| Compound | Space group | Case | Method | Remark | Result |
|---|---|---|---|---|---|
| Nb3B4 (001) on top of Mg (0001) | - | - | r2SCAN+rVV10 | - | ideal work of separation 2.71 J/m^2; minimum distance across the interface d_min 2.77 Å; work function of Nb3B4 minus that of Mg 0.199 eV |
| CeHO | P4/nmm, No. 129 | - | HSE06 | - | calculated direct gap Eg^dir 2.18 eV |
| LaPtIn5 | P4/mmm, No. 123 | - | r²SCAN | - | mean Bader effective charge QB of La 1.26 e; mean Bader effective charge QB of Pt -1.34 e; mean Bader effective charge QB of In 0.02 e |
| sodium octahydrotriborate (NaB3H8) | Pmn21, No. 31 | (1 0 0) slab | r2SCAN+rVV10 | - | surface energy per unit area 0.1 J/m^2 |
| Pd6AuAl2 | Fmmm, No. 69 | - | r2SCAN+rVV10 | - | ΔEf -0.6 eV/atom |
| Ti6Fe5Pt | Cmmm, No. 65 | - | r2SCAN with spin–orbit coupling | - | μ_orb of Pt (spins ∥ b) 0.038 Bohr magnetons |
| C12H18Br4 | Cc, No. 9 | bromine vacancy defect (VBr), Wyckoff position 4a (0.36, 0.02, 0.31) | r2SCAN+rVV10 with HSE06 band edges | - | 0–0 transition energy for electron capture starting from charge state 0 2.85 eV; relaxation energy for electron capture in charge state 0 1.93 eV; mean phonon energy ħω for electron capture at q = 0 56 meV; classical electron capture barrier ΔEb (initial charge 0) 0.11 eV; luminescence band width at 300 K for capture of an electron by the defect with charge 0 0.87 eV |
| Pd2Pt2CoNi | P4mm | 1 + 1 superlattice | OFR2 | doubtful: it includes the strain energy of another functional's geometry | ΔEf -0.1 eV/atom |
| bismuth diselenide (BiSe2) | P-1, No. 2 | - | rVV10 | - | minimum optical phonon frequency ω_min at the Γ point (imaginary modes negative) 33.96 cm^-1 |
| C10H8Br2HgN2S2 | C2/c, No. 15 | - | HSE06 | - | calculated direct gap Eg^dir 4.25 eV; calculated electronic band gap Eg with SOC included 4.20 eV; calculated minimum direct band gap with spin-orbit coupling 4.25 eV |
| SrCaCu2Ga2 | P-3m1, No. 164 | - | r²SCAN | - | electric field gradient Vzz at Ga 10.7 ×10²¹ V/m²; EFG asymmetry (Ga) 0.00; magnitude of CQ(Ga) 44.1 MHz; maximum gallium nuclear quadrupole resonance (NQR) frequency 22.1 MHz |
| Ti3Zn2Al4 | C2/m, No. 12 | - | r²SCAN | - | reflectance dip wavelength 460 nm; dip reflectance 40 % |